Calculated properties

Q: What does DFT (PBEsol) give for MnW (R-3m) (remark: not the ground state)?
A: The cell volume (hexagonal axes, Z = 3) is 81.67 Å³.

Q: What does r²SCAN+U+rVV10 give for MnRuCl6 (R3)?
A: The unit cell volume (hexagonal axes, 24 atoms) is 559.2 Å³.

Q: What does PET-MAD-S 1.6 (machine-learned potential) give for NbTa2CN2 (Amm2)?
A: The unit-cell volume is 139.6 Å³, the number of formula units Z is 2 and the volume per atom is 11.63 Å³.

Q: What does DFT (PBE) give for WSnO5 (I4mm)?
A: The conventional cell volume is 267.7 Å³ and the number of atoms in the cell is 14.

Task: estimate the HSE06+D3(BJ) result for Ta3ZrSi4Te4 (I4mm).
Answer: cell volume 473.1 Å³ and number of formula units Z 2

Task: estimate the r2SCAN meta-GGA result for Au4SrAs2 (R-3m).
Answer: unit cell volume (hexagonal axes) 442.7 Å³ and number of atoms in the cell 21

Task: estimate the r2SCAN meta-GGA result for V9S16 (Pm).
Answer: volume of the conventional unit cell 449.7 Å³ and number of formula units Z 1

Task: estimate the DFT-LDA result for tin tetraiodide (P-43m).
Answer: unit cell volume 208.0 Å³, number of formula units Z 1 and volume per atom 41.61 Å³

Q: What does CHGNet 0.3.0+D3(BJ) (machine-learned potential) give for tellurium dioxide (P42/mbc) (remark: doubtful: it relaxed to a cell whose proportions differ from the given one's by over 8%)?
A: The cell volume V (24 atoms) is 353.4 Å³.

Q: What does SevenNet-0 (machine-learned potential) give for blue gold (In2Au)?
A: The unit cell volume is 299.4 Å³ and the number of formula units Z is 4.

Task: estimate the DFT (PBEsol) result for Cd6SO5 (R3).
Answer: volume of the unit cell (hexagonal axes) 617.2 Å³, number of formula units Z 3 and volume per atom 17.15 Å³

Q: What does DFT (PBEsol) give for BaBiCuTe3 (Cmcm)?
A: The volume of the conventional unit cell (Z = 4) is 737.0 Å³.

Task: estimate the r2SCAN meta-GGA result for Sn2O3F2 (C2/m).
Answer: unit cell volume (Z = 4) 378.6 Å³

Q: What does r²SCAN+rVV10 give for RhLa5Te4 (P-42m)?
A: The unit cell volume is 1303 Å³ and the number of atoms in the cell is 40.

Task: estimate the DFT (PBEsol) result for ScCN2F (Cmcm).
Answer: volume of the unit cell 207.0 Å³ and number of formula units Z 4

Task: estimate the PET-OMat-S (machine-learned potential) result for Pt2IrMo3Si3 (P3m1).
Answer: unit cell volume 153.7 Å³ and number of formula units Z 1

Q: What does r2SCAN meta-GGA give for RhYSi (Pnma)?
A: The unit cell volume is 215.8 Å³ and the number of formula units Z is 4.

Q: What does DFT-LDA give for CSi2 (C2/m)?
A: The conventional cell volume is 154.0 Å³ and the number of atoms in the cell is 12.

Task: estimate the r2SCAN meta-GGA result for HgEu (Pm-3m).
Answer: unit cell volume (2 atoms) 57.46 Å³

Q: What does r²SCAN+D3(BJ) give for CAl4Br6O (R3m)?
A: The cell volume V (hexagonal axes) is 1060 Å³ and the number of formula units Z is 3.

Task: estimate the MACE-MPA-0 (machine-learned potential) result for W4TaC5 (P-6m2).
Answer: unit cell volume (Z = 1) 104.8 Å³

Task: estimate the r2SCAN meta-GGA result for CuAu-I ordered InGaAs2 (P-4m2).
Answer: cell volume V 102.1 Å³, number of formula units Z 1 and volume per atom 25.53 Å³

Q: What does r2SCAN meta-GGA give for Al3Cu4 (Pm)?
A: The volume of the conventional unit cell (Z = 3) is 279.1 Å³.

Q: What does rVV10 give for niobium diselenide (C2/m)?
A: The cell volume V is 135.9 Å³ and the number of atoms in the cell is 6.

Task: estimate the r²SCAN+rVV10 result for LuRbSeBr2 (Pnma).
Answer: unit cell volume (20 atoms) 632.4 Å³ and volume per atom 31.62 Å³

Task: estimate the r²SCAN+rVV10 result for Sn3InSb (C2/m).
Answer: volume of the unit cell (20 atoms) 698.8 Å³

Q: What does HSEsol give for ScCsTe2 (P63/mmc)?
A: The cell volume (Z = 2) is 276.6 Å³.

Q: What does HSE06 hybrid DFT give for VZnO3 (P-1)?
A: The cell volume (Z = 2) is 138.7 Å³.

Task: estimate the rev-vdW-DF2 result for Hf3SSe3Te2 (Cm).
Answer: cell volume (18 atoms) 473.2 Å³ and volume per atom 26.29 Å³

Task: estimate the BEEF-vdW result for In2Mg2Sr (I4/mmm).
Answer: unit cell volume 297.1 Å³, number of formula units Z 2 and volume per atom 29.71 Å³

Task: estimate the MACE-MPA-0 (machine-learned potential) result for LiBaP (P-62m).
Answer: volume of the unit cell 230.5 Å³ and number of atoms in the cell 9

Task: estimate the DFT (PBEsol) result for β-Cu3Ti.
Answer: unit cell volume 99.34 Å³ and number of atoms in the cell 8